Bi2Sb (P-3m1, No. 164); r2SCAN+rVV10; unit cell volume (Z = 1) 97.11 Å³
GeH (germanium monohydride) (P-3m1, No. 164); rev-vdW-DF2; unit cell volume (Z = 2) 70.87 Å³
ZnCu2 (Fd-3m); r²SCAN; unit cell volume (24 atoms) 308.0 Å³
Zn2MoTa3C2 (P3m1, No. 156); MACE-MPA-0 (machine-learned potential); unit cell volume 113.7 Å³; number of atoms in the cell 8
CuAgB2Se4 (I-4); GGA-PBEsol; volume of the conventional unit cell (16 atoms) 281.7 Å³
wurtzite boron nitride; PBE+D3(BJ); unit cell volume 23.54 Å³; number of atoms in the cell 4
Pd3Mg2Ca (P4/mmm, No. 123); optPBE-vdW; volume of the conventional unit cell (6 atoms) 108.4 Å³; volume per atom 18.07 Å³
Sn3Sb4 (P63/m, No. 176); LDA; unit cell volume (14 atoms) 516.8 Å³
ZrTi2C3 (I4/mmm, No. 139); r²SCAN; volume of the conventional unit cell (Z = 2) 134.7 Å³
Bi2Ca3Sr2O2 (P-4m2, No. 115); LDA; volume of the unit cell (9 atoms) 220.5 Å³
AuCuRb2Br6 (I4/mmm, No. 139); HSEsol; unit cell volume (20 atoms) 619.4 Å³
MnFe4Pd11 (Cm); GGA-PBE; unit cell volume (32 atoms) 469.0 Å³
Cd2Li (P6222, No. 180); r²SCAN; volume of the unit cell 176.9 Å³; number of atoms in the cell 9
ZnSb2O6 (P42/mnm); HSE; cell volume V 203.6 Å³; number of atoms in the cell 18; volume per atom 11.31 Å³
PbPd2Y2 (P4/mbm, No. 127); GGA-PBEsol; cell volume (10 atoms) 217.9 Å³
V3FeBaO10 (P-1, No. 2); PBE+U; unit cell volume 426.9 Å³; number of formula units Z 2